DFT (r2SCAN) predicts that Mn2Cu4InSn (R-3m, #166) has a total magnetic moment per atom of 1.01 Bohr magnetons per atom.
a learned potential, on a structure that the potential relaxed and DFT didn't gives V3B7O13Br (F-43c, #219) a mean atomic volume of the structure optimised with a machine-learned potential and not with DFT of 9.36 Å^3/atom, a formation energy from a machine-learning potential on its own relaxed structure without DFT relaxation of -2.532 eV per atom and a machine-learned force field energy above the hull of competing phases (MLFF-optimised geometry, not optimised by DFT) of -6 meV atom⁻¹.
vdW-DF gives nickel cobaltite (NiCo2O4) (I41/amd, #141) a DOS near EF (about ±0.4 eV) of 0.566 states/eV per atom, a spin polarization P close to the Fermi level of -63.09 % and a largest local magnetic moment (spin contribution) of 1.314 Bohr magnetons.
r2SCAN+rVV10 gives BaAg2TiSe3S (P1, #1) an energy above hull (E_hull) of 47 meV atom⁻¹, an E_coh of 4.24 eV per atom and a mass density of 5.35 g/cm^3.
r2SCAN+rVV10 predicts that C2H6Zn (P21/c, #14) (P = 2 GPa) has a V/N of 8.0 Å^3/atom.
hybrid DFT (HSE06) gives the (0 0 1) face of CoInTiS3 (P21/m, #11) (S-terminated, with TiS beneath, from the bulk band edges) a surface electron affinity of 4.59 eV.
TM gives a V(Ti)^{0} center in ordered Zr0.5Ti0.5NbN2 (P3m1, #156) (32-atom supercell) a DOS near EF (about ±0.4 eV) of 0.337 states/eV per atom.
r2SCAN+U predicts that In2AlMoO6 (R3, #146) (at T = 600 K) has a 3rd-order/2nd-order force ratio in percent for thermal displacements with classical statistics of 20, a four-phonon scattering as a percentage of all scattering of heat-carrying phonons of 6 and a tunnelling contribution as a percentage of thermal conductivity of 9.
DFT (r2SCAN) predicts that Y2Ru5SnB2 (P4/mbm, #127) has a density of states at the Fermi level with spin-orbit coupling of 0.76 per eV per atom.
vdW-DF3-opt2 predicts that a (100) film of BaZrN2 (approximately 10 Å thick, with Pb on the outermost Ba sites) has an ionization potential of 4.24 eV.
DFT (r2SCAN) predicts that Ca2Mg3Ga2 (C2/m, #12) has an imaginary part of the dielectric constant due to interband transitions at 3 eV of 7.5 and an imaginary part of the dielectric constant due to interband transitions at 5 eV of 3.9.
DFT (r2SCAN) gives Rb4GeO4 (P21/c, #14) an energy above hull (E_hull) of 0.0 meV atom⁻¹, an E_coh of 3.79 eV per atom and a mass density of 4.24 g/cm^3.
DFT (r2SCAN) predicts that Ti2TcGa (P4/mmm, #123) has a wavelength of the dip in reflectivity of 700 nm and a R at the reflectance dip of 52 %.
r2SCAN+rVV10 gives C6H18Cl4N2Pt (P21/c) an elastic constant C11 of 29.6 GPa, an elastic constant C12 of 5.9 GPa, an elastic constant C13 of 8.1 GPa, an elastic constant C22 of 18.0 GPa, an elastic constant C23 of 9.7 GPa and an elastic constant C33 of 21.0 GPa.
r2SCAN+rVV10 predicts that Fm-3m Cu(111) on R3m KBrO3(11-20), fit 2 (remark: this method failed a lab check: work of separation) has an ideal work of separation (W_sep) of 1.18 J m⁻².
hybrid DFT (HSE06) gives Ba2TaSe2S2 (I4/mmm) a calculated band gap Eg of 0.00 eV.